Calculated properties

compound, symmetry, theory, remark, result
WTiO4, No. 14, PBEsol, -, conventional cell volume (12 atoms) 129.7 Å³; volume per atom 10.81 Å³
Pd5Ag3, No. 69, EAM (force field), -, volume of the conventional unit cell 493.7 Å³; number of formula units Z 4
VNb2TaSi4, Pmm2, PET-MAD-S 1.6 (machine-learned potential), doubtful: it relaxed to a cell whose proportions differ from the given one's by over 8%, cell volume V 122.3 Å³; number of formula units Z 1; volume per atom 15.29 Å³
Y2InAs, Cmcm, r2SCAN, -, conventional cell volume 424.5 Å³; number of atoms in the cell 16
Sr3PbBr8, No. 21, r²SCAN+rVV10, -, volume of the conventional unit cell (24 atoms) 948.0 Å³
Hf3ScAs2, No. 115, LDA, -, volume of the conventional unit cell 107.6 Å³; number of atoms in the cell 6; volume per atom 17.93 Å³
elpasolite Rb2KGaF6, Fm-3m, MACE-MPA-0+D3(BJ) (machine-learned potential), -, unit-cell volume 696.6 Å³; number of formula units Z 4
BaSrMgGa2P4, No. 8, SevenNet-l3i5 (machine-learned potential), -, unit cell volume 419.5 Å³; number of atoms in the cell 18; volume per atom 23.31 Å³
NiGeN2, No. 194, OFR2, -, unit cell volume (8 atoms) 82.48 Å³
KTlBaF6, P-31c, r2SCAN, -, unit cell volume 361.1 Å³; number of atoms in the cell 18; volume per atom 20.06 Å³
Pb4ZnS5, I4, PBEsol, -, volume of the unit cell (Z = 2) 479.6 Å³; volume per atom 23.98 Å³
Fe2Pt2Ni5, No. 12, EAM (force field), -, conventional cell volume 208.5 Å³; number of atoms in the cell 18
CaPbO2S, No. 99, LAK, -, unit cell volume 96.15 Å³; number of atoms in the cell 5
TiPdPtIn, No. 216, PET-OMat-S (machine-learned potential), -, volume of the conventional unit cell (Z = 4) 269.9 Å³
TaMoIrRh, No. 47, r2SCAN, -, conventional cell volume (4 atoms) 60.58 Å³
Hf5Al3N, No. 193, r2SCAN, -, unit cell volume 317.5 Å³; number of atoms in the cell 18
BaAlBO3F2, P63/m, r2SCAN, -, unit cell volume (16 atoms) 193.4 Å³
NbBiCl, No. 160, PBE+D3(BJ), -, unit cell volume (hexagonal axes) 210.3 Å³; number of formula units Z 3
Hf2SnN MAX phase, No. 194, r2SCAN, -, volume of the unit cell (Z = 2) 132.8 Å³
Ta2Se, No. 129, HSE06+D3(BJ), -, conventional cell volume 103.5 Å³; number of atoms in the cell 6; volume per atom 17.26 Å³
Cd2Hg2ZnS5, No. 160, Stillinger-Weber (force field), -, "unit cell volume (hexagonal axes, 30 atoms) 714.7 Å³; volume per atom 23.82 Å³"
Ba3V2O8, R-3m, PET-OMat-S (machine-learned potential), -, volume of the conventional unit cell (hexagonal axes) 651.6 Å³; number of formula units Z 3
V4Fe5Ga, No. 123, PET-OMat-S (machine-learned potential), -, cell volume 119.1 Å³; number of atoms in the cell 10
La2PtCu, No. 11, r2SCAN, -, unit cell volume (Z = 2) 202.0 Å³; volume per atom 25.25 Å³
InAlSb2, No. 8, LDA, -, cell volume V 249.1 Å³; number of formula units Z 2
hexagonal Ag2O, P-3m1, PBEsol, -, cell volume V (Z = 1) 41.06 Å³; volume per atom 13.69 Å³
Na3NdEr2S6, C2/m, r2SCAN, -, volume of the conventional unit cell (Z = 2) 549.8 Å³
Hf2CSn MAX phase, No. 194, PET-OMat-S (machine-learned potential), -, unit cell volume (8 atoms) 140.2 Å³
ZrHfCN, No. 119, r²SCAN+SOC, -, conventional cell volume 196.7 Å³; number of atoms in the cell 16
TiSiOF6, No. 9, r²SCAN+rVV10, -, cell volume V (Z = 4) 468.4 Å³
Cs2SnCl4I2, No. 139, r2SCAN, -, unit cell volume (Z = 2) 660.6 Å³; volume per atom 36.70 Å³
LaYCu2O4, P-3m1, HSE06, -, volume of the conventional unit cell (Z = 1) 133.8 Å³; volume per atom 16.73 Å³